Simulation summary

* SrTiN2 (P4/nmm): derived from the RPA on formation and cohesion (on PBEsol's orbitals) random-phase approximation (RPA) formation energy E_f normalized per N atom -2.84 eV